First-principles data

| formula | space group | case | theory | result |
|---|---|---|---|---|
| In$_{5}$P$_{3}$S$_{3}$ | #8 | - | r²SCAN+rVV10 | net magnetic moment μ 0.00 μB/atom |
| AlBiO$_{4}$ | #152 | - | SevenNet-0 (machine-learned potential) | E$_{f}$ -1.53 eV/atom |
| lithium indate | #141 | - | r2SCAN meta-GGA | Li phonon band center 288 cm-1; In phonon band center 181 cm-1; O phonon band center 386 cm-1 |
| C$_{5}$H$_{5}$CuIN$_{3}$O | #15 | - | r²SCAN+rVV10 | Pugh's ductility index (B/G) 3.23; longitudinal sound velocity 3.02 km s⁻¹; transverse acoustic velocity 1.41 km s⁻¹; average sound speed v$_{avg}$ 1.59 km s⁻¹; θ$_{D}$ 206 K; lower limit of lattice thermal conductivity 0.62 W/m·K |
| YAsO$_{3}$ | #160 | - | r2SCAN meta-GGA | min. optical phonon freq. at Γ (imag. as negative) 144.8 cm-1; κ$_{l}$,avg (300 K) 7.812 W/m·K; basal-plane (⊥ c) lattice thermal conductivity at room temperature 8.463 W/m·K; Tr(κ$_{L}$)/3 at room temperature with zero isotopic mass variance 7.815 W/m·K |
| C$_{24}$H$_{38}$Cu$_{4}$I$_{6}$N$_{4}$O$_{4}$ | #2 | - | r²SCAN+rVV10 | K$_{0}$ 13 GPa |
| Nb$_{6}$NiGa$_{2}$ | #189 | - | r2SCAN meta-GGA | ε′(633 nm) 3.2; dielectric loss factor ε″ at 633 nm wavelength 29 |
| EuB$_{2}$H$_{6}$ | #12 | - | r2SCAN meta-GGA | NN B–H separation 1.22 Å; NN Eu–H separation 2.48 Å |
| ScInSe$_{2}$ | #160 | n-type conduction | HSE06+SOC | thermoelectric power at 600 K and a carrier density of 1e+18 cm⁻³ -125 μV K⁻¹; thermoelectric power at 600 K and a carrier density of 1e+19 cm⁻³ -405 μV K⁻¹; thermoelectric power at 600 K and a carrier density of 1e+20 cm⁻³ -240 μV K⁻¹; thermoelectric power at 600 K and a carrier density of 1e+21 cm⁻³ -105 μV K⁻¹ |
| Cu$_{5}$Al$_{11}$ | #99 | Pt replacing Cu (Pt$_{\mathrm{Cu}}$) (site 2 of 5), 20% Pt doping | r2SCAN meta-GGA | DOS within ~0.4 eV of E$_{F}$ 0.339 states/eV per atom |
| Sr$_{3}$Lu$_{4}$O$_{9}$ | #146 | - | GW (G0W0@r²SCAN) | QP weight at the VBM 0.77; QP renormalization factor Z$_{CBM}$ 0.85 |
| LiB$_{6}$O$_{9}$F | #33 | - | r2SCAN meta-GGA | electron DOS effective mass 1.1 m_0; effective density of states for electrons at room temperature 2.7e+19 cm^-3; gap to the next-higher conduction band 0.21 eV; effective mass of holes 7.7 m_0; m*$_{DOS}$,h 7.9 m_0; hole effective density of states (Nv) at room temperature 5.5e+20 cm^-3 |